DFT results

NaCl-type thorium monoantimonide (ThSb) by PBEsol, harmonic → upper edge of the PBEsol phonon spectrum 162 cm-1, most negative phonon frequency (PBEsol, 0 if no imaginary modes) 0 cm-1, lowest Γ-point optical phonon frequency (PBEsol, negative if imaginary) 162 cm-1, isochoric heat capacity at T = 298 K from harmonic lattice dynamics (DFT-PBEsol) 48.6 J/(mol K), phonon band centre of the Sb sublattice (DFT-PBEsol) 127 cm-1, PBEsol rms displacement of Sb along one axis at 298 K 0.093 angstrom
Yb2O2(CN2) (space group P-3m1) by PBEsol, harmonic → upper edge of the PBEsol phonon spectrum 2033 cm-1, most negative phonon frequency (PBEsol, 0 if no imaginary modes) 0 cm-1, lowest Γ-point optical phonon frequency (PBEsol, negative if imaginary) 84 cm-1, isochoric heat capacity at T = 298 K from harmonic lattice dynamics (DFT-PBEsol) 130.2 J/(mol K)